{"formula": "Bi2S2Se", "sg": "Pnma, no. 62", "case": "temperature: 600, bands: hse06, carriers: electrons, doping: 19", "xc": "AMSET without the carriers' screening of phonons (r²SCAN's bands fitted to HSE06's, without spin-orbit coupling)", "Seebeck coefficient with 10¹⁹ electrons per cm³ at 600 K by AMSET [μV/K]": -290, "peak power factor with electrons at 600 K by AMSET [μW/(cm K²)]": 6.0, "peak power factor with electrons at 600 K by AMSET along the best axis [μW/(cm K²)]": 11.5, "ratio of the best axis's peak power factor with electrons at 600 K by AMSET to the worst axis's at that doping": 4.8, "peak figure of merit with electrons at 600 K for an assumed lattice": 0.26}